According to r²SCAN, Au2Pd3Sn2 in C2/m has a conventional cell volume of 244.9 Å³, a number of atoms in the cell of 14 and a volume per atom of 17.49 Å³.

At the r2SCAN+U level, Li3NiFeSc3O8 in C2 shows a conventional cell volume of 316.5 Å³ and a number of formula units Z of 2.

At the rev-vdW-DF2 level, TiSn<sub>2</sub>S<sub>6</sub> in P-31m shows a conventional cell volume (9 atoms) of 196.8 Å³ and a volume per atom of 21.87 Å³.

According to GGA-PBEsol, YFe<sub>2</sub>B<sub>2</sub> in I4/mmm has a conventional cell volume of 118.4 Å³ and a number of formula units Z of 2.

According to GGA-PBEsol, Nb<sub>2</sub>TiMo in P4/mmm has a conventional cell volume (4 atoms) of 66.26 Å³.

At the r²SCAN level, Fe3Zn22 in C2/m shows a conventional cell volume (Z = 2) of 699.5 Å³.

According to HSE, LaCu<sub>2</sub>Ga<sub>3</sub> in P6/mmm has a conventional cell volume (Z = 1) of 105.9 Å³.

At the r²SCAN level, Ti<sub>3</sub>TaN<sub>2</sub> in Cmcm shows a conventional cell volume (24 atoms) of 301.7 Å³ and a volume per atom of 12.57 Å³.

According to GGA-PBE, PbSnC<sub>2</sub> in P3m1 has a conventional cell volume (8 atoms) of 140.5 Å³.

At the PET-OMAD-S (machine-learned potential) level, Cu<sub>2</sub>GeSTe<sub>2</sub> in Cm shows a conventional cell volume of 280.2 Å³ and a number of formula units Z of 2.

According to GGA-PBEsol, PrRuSi in P4/nmm has a conventional cell volume (6 atoms) of 122.0 Å³.

According to r2SCAN+rVV10, K<sub>3</sub>PrNd<sub>2</sub>S<sub>6</sub> in C2/m has a conventional cell volume (Z = 2) of 662.4 Å³.

At the r2SCAN+rVV10 level, NaYTe<sub>2</sub> in R-3m shows a conventional cell volume (hexagonal axes, Z = 3) of 375.6 Å³ and a volume per atom of 31.30 Å³.

At the r2SCAN+rVV10 level, V<sub>8</sub>Mo<sub>4</sub>Cr in C2/m shows a conventional cell volume of 355.3 Å³ and a number of atoms in the cell of 26.

According to r²SCAN, Nb<sub>4</sub>CoGe in P4/mcc has a conventional cell volume of 195.8 Å³, a number of formula units Z of 2 and a volume per atom of 16.32 Å³.

At the r2SCAN+rVV10 level, FrV<sub>5</sub>Te<sub>8</sub> in C2/m shows a conventional cell volume (28 atoms) of 763.6 Å³.

According to r²SCAN, Ti<sub>2</sub>AlC MAX phase in P6<sub>3</sub>/mmc has a conventional cell volume (8 atoms) of 110.8 Å³.

According to r2SCAN+U, Sr<sub>2</sub>CoCmO<sub>6</sub> in P-1 has a conventional cell volume of 135.0 Å³ and a number of atoms in the cell of 10.

According to r2SCAN+U, Sr3TiMoO7 in Imm2 has a conventional cell volume (Z = 2) of 319.9 Å³.

According to PET-OMat-S (machine-learned potential), TiCo2 in C2/m has a conventional cell volume of 144.6 Å³, a number of atoms in the cell of 12 and a volume per atom of 12.05 Å³.

According to DFT-LDA, rhombohedral elemental bismuth has a conventional cell volume (hexagonal axes, 6 atoms) of 201.7 Å³.

At the r²SCAN level, Sc<sub>4</sub>AsTe<sub>4</sub> in I4/m shows a conventional cell volume (Z = 2) of 486.7 Å³.

At the GGA-PBE level, zirconium orthosilicate in C2 shows a conventional cell volume of 569.4 Å³, a number of atoms in the cell of 24 and a volume per atom of 23.72 Å³.

At the r²SCAN level, Ni<sub>2</sub>Ga<sub>2</sub>Al in P-3m1 shows a conventional cell volume (5 atoms) of 67.51 Å³ and a volume per atom of 13.50 Å³.

At the r2SCAN+rVV10 level, cesium nonachlorodibismuthate in R3m shows a conventional cell volume (hexagonal axes) of 1355 Å³ and a number of formula units Z of 3.

At the MACE-MPA-0 (machine-learned potential) level, MgAuCu2 in I4/mmm, #139 shows a conventional cell volume of 118.9 Å³ and a number of atoms in the cell of 8.

At the GGA-PBE level, IrCu<sub>3</sub>N in Pm-3m shows a conventional cell volume of 58.41 Å³ and a number of atoms in the cell of 5.

At the r²SCAN level, W<sub>2</sub>Mo<sub>2</sub>Ru<sub>3</sub>Rh in Pm shows a conventional cell volume (8 atoms) of 117.5 Å³.

At the r²SCAN level, Ge<sub>5</sub>Te<sub>6</sub> in C2/m shows a conventional cell volume (22 atoms) of 616.2 Å³.

At the MACE-MPA-0+D3(BJ) (machine-learned potential) level, Sc<sub>7</sub>AlN<sub>8</sub> in Fmm2 shows a conventional cell volume of 812.3 Å³ and a number of formula units Z of 4.

According to r²SCAN, Cs4SrU3O12 in Im-3m has a conventional cell volume (40 atoms) of 705.2 Å³ and a volume per atom of 17.63 Å³.

At the GGA-PBEsol level, θ-TaN in P-6m2 shows a conventional cell volume of 21.26 Å³ and a number of atoms in the cell of 2.